Simulation summary

ordered Ba0.5Ca0.5Te (P4/mmm) by r2SCAN+D3(BJ) → volume of the conventional unit cell 152.5 Å³, number of atoms in the cell 4, volume per atom 38.12 Å³
ZnBe2Te3 (Cc) by r2SCAN → volume of the unit cell 587.8 Å³, number of formula units Z 4